First-principles data

Within r2SCAN meta-GGA, LaY2Pt4 [Immm] is found to have a reflectance at 450 nm of 51 %, a reflectance at 550 nm of 46 %, a reflectance at 633 nm of 42 % and a reflectance at 650 nm of 41 %.
Cm₂SiI₂ [P3̄m1] was studied in r2SCAN+rVV10, where its reflectance at 450 nm equals 21 %, its reflectance at 550 nm equals 25 %, its reflectance at 633 nm equals 21 % and its reflectance at 650 nm equals 22 %.
Within r2SCAN meta-GGA, LaRhPdGe₂ (lanthanum rhodium palladium germanide) [P4/nmm] is found to have a reflectance at 450 nm of 46 %, a reflectance at 550 nm of 49 %, a reflectance at 633 nm of 51 % and a reflectance at 650 nm of 52 %.
the Co-Pt-Al compound CoPtAl₂ [P4/mmm] was studied in r2SCAN meta-GGA, where its reflectance at 450 nm equals 40 %, its reflectance at 550 nm equals 39 %, its reflectance at 633 nm equals 42 % and its reflectance at 650 nm equals 43 %.
Within r2SCAN meta-GGA, ordered SrIr₂Sb₀.₅As₁.₅ [P4̄m2] is found to have a reflectance at 450 nm of 41 %, a reflectance at 550 nm of 45 %, a reflectance at 633 nm of 54 % and a reflectance at 650 nm of 55 %.
the Pd-Bi compound Pd₆Bi [R3̄m] was studied in r2SCAN meta-GGA, where its reflectance at 450 nm equals 55 %, its reflectance at 550 nm equals 58 %, its reflectance at 633 nm equals 64 % and its reflectance at 650 nm equals 64 %.
Y₈MgS₄ (yttrium magnesium sulfide) [I4/m] was studied in r2SCAN+rVV10, where its reflectance at 450 nm equals 40 %, its reflectance at 550 nm equals 41 %, its reflectance at 633 nm equals 45 % and its reflectance at 650 nm equals 45 %.
the Mg-Nb-Pd compound Mg₂NbPd₈ [C2/m] was studied in r2SCAN meta-GGA, where its reflectance at 450 nm equals 64 %, its reflectance at 550 nm equals 65 %, its reflectance at 633 nm equals 62 % and its reflectance at 650 nm equals 62 %.
VWNiIr [Pmmm] was studied in r2SCAN meta-GGA, where its reflectance at 450 nm equals 62 %, its reflectance at 550 nm equals 64 %, its reflectance at 633 nm equals 63 % and its reflectance at 650 nm equals 63 %.
Within r2SCAN meta-GGA, the Fe-Co compound FeCo₃ [I4/mmm] is found to have a reflectance at 450 nm of 56 %, a reflectance at 550 nm of 64 %, a reflectance at 633 nm of 65 % and a reflectance at 650 nm of 65 %.
the Y-Ag-Zn-Al compound YAgZnAl [F4̄3m] was studied in r2SCAN meta-GGA, where its reflectance at 450 nm equals 55 %, its reflectance at 550 nm equals 61 %, its reflectance at 633 nm equals 64 % and its reflectance at 650 nm equals 63 %.
Cu3Au4Al2 [C2/m] was studied in r2SCAN meta-GGA, where its reflectance at 450 nm equals 57 %, its reflectance at 550 nm equals 65 %, its reflectance at 633 nm equals 74 % and its reflectance at 650 nm equals 76 %.
the Ni-Pd-Zn compound Ni₂PdZn₈ [C2/m] was studied in r2SCAN meta-GGA, where its reflectance at 450 nm equals 58 %, its reflectance at 550 nm equals 55 %, its reflectance at 633 nm equals 57 % and its reflectance at 650 nm equals 58 %.
the Mg-Ag-Ga compound Mg₂Ag₂Ga [Cmc2₁] was studied in r2SCAN meta-GGA, where its reflectance at 450 nm equals 74 %, its reflectance at 550 nm equals 71 %, its reflectance at 633 nm equals 75 % and its reflectance at 650 nm equals 76 %.
Ca₂Pd₆P₃ (calcium palladium phosphide) [P6̄2m] was studied in r2SCAN meta-GGA, where its reflectance at 450 nm equals 51 %, its reflectance at 550 nm equals 52 %, its reflectance at 633 nm equals 53 % and its reflectance at 650 nm equals 54 %.
ordered Mg₁.₅Zn₀.₅Pd [P4/mmm] was studied in r2SCAN meta-GGA, where its reflectance at 450 nm equals 73 %, its reflectance at 550 nm equals 73 %, its reflectance at 633 nm equals 73 % and its reflectance at 650 nm equals 75 %.
the Hf-Pd-Pt-Al compound Hf₃Pd₂PtAl₃ [P6̄] was studied in r2SCAN meta-GGA, where its reflectance at 450 nm equals 54 %, its reflectance at 550 nm equals 56 %, its reflectance at 633 nm equals 55 % and its reflectance at 650 nm equals 55 %.
the Au-Zn-Ga compound Au₃ZnGa [P2₁/m] was studied in r2SCAN meta-GGA, where its reflectance at 450 nm equals 74 %, its reflectance at 550 nm equals 77 %, its reflectance at 633 nm equals 78 % and its reflectance at 650 nm equals 78 %.
the Sc-Ni-Pt compound Sc₄NiPt₃ [Pmmm] was studied in r2SCAN meta-GGA, where its reflectance at 450 nm equals 23 %, its reflectance at 550 nm equals 48 %, its reflectance at 633 nm equals 56 % and its reflectance at 650 nm equals 58 %.
Within r2SCAN+rVV10, BaNiSb (barium nickel antimonide) [P2₁3] is found to have a reflectance at 450 nm of 34 %, a reflectance at 550 nm of 42 %, a reflectance at 633 nm of 45 % and a reflectance at 650 nm of 47 %.
the W-Al compound W₃Al [Cmcm] was studied in r2SCAN meta-GGA, where its reflectance at 450 nm equals 53 %, its reflectance at 550 nm equals 54 %, its reflectance at 633 nm equals 57 % and its reflectance at 650 nm equals 57 %.
CaOsSi (calcium osmium silicide) [P4/nmm] was studied in r2SCAN meta-GGA, where its reflectance at 450 nm equals 34 %, its reflectance at 550 nm equals 34 %, its reflectance at 633 nm equals 42 % and its reflectance at 650 nm equals 46 %.
Within r2SCAN+rVV10, TaMo₂Se₆ (tantalum molybdenum selenide) [C2/m] is found to have a reflectance at 450 nm of 36 %, a reflectance at 550 nm of 35 %, a reflectance at 633 nm of 35 % and a reflectance at 650 nm of 36 %.
the Th-Pd-Hg compound ThPd₆Hg [P4/mmm] was studied in r2SCAN meta-GGA, where its reflectance at 450 nm equals 55 %, its reflectance at 550 nm equals 50 %, its reflectance at 633 nm equals 46 % and its reflectance at 650 nm equals 45 %.
K3Cu2PdBr9 [P-3m1] was studied in r2SCAN+U+rVV10, where its reflectance at 450 nm equals 7 %, its reflectance at 550 nm equals 32 %, its reflectance at 633 nm equals 43 % and its reflectance at 650 nm equals 45 %.
Ca₂YGaO (calcium yttrium gallium oxide) [P4/mmm] was studied in r2SCAN meta-GGA, where its reflectance at 450 nm equals 49 %, its reflectance at 550 nm equals 46 %, its reflectance at 633 nm equals 46 % and its reflectance at 650 nm equals 46 %.
Within r2SCAN meta-GGA, ZrNiB₄ (zirconium nickel boride) [Cmmm] is found to have a reflectance at 450 nm of 40 %, a reflectance at 550 nm of 47 %, a reflectance at 633 nm of 47 % and a reflectance at 650 nm of 48 %.
Sr₂ScRh₄As₃ (strontium scandium rhodium arsenide) [P4̄m2] was studied in r2SCAN meta-GGA, where its reflectance at 450 nm equals 44 %, its reflectance at 550 nm equals 41 %, its reflectance at 633 nm equals 46 % and its reflectance at 650 nm equals 45 %.
Co₃Ge (cobalt germanide) [P6₃/mmc] was studied in r2SCAN meta-GGA, where its reflectance at 450 nm equals 58 %, its reflectance at 550 nm equals 61 %, its reflectance at 633 nm equals 63 % and its reflectance at 650 nm equals 63 %.
Within r2SCAN meta-GGA, the Nb-Pt-Zn compound Nb₂PtZn [Pmmm] is found to have a reflectance at 450 nm of 54 %, a reflectance at 550 nm of 56 %, a reflectance at 633 nm of 56 % and a reflectance at 650 nm of 56 %.
Within r2SCAN meta-GGA, Pr₂InGe₂ (praseodymium indium germanide) [P4/mbm] is found to have a reflectance at 450 nm of 53 %, a reflectance at 550 nm of 53 %, a reflectance at 633 nm of 57 % and a reflectance at 650 nm of 57 %.
CaMg3Ag2 [P6/mmm] was studied in r2SCAN meta-GGA, where its reflectance at 450 nm equals 71 %, its reflectance at 550 nm equals 76 %, its reflectance at 633 nm equals 76 % and its reflectance at 650 nm equals 77 %.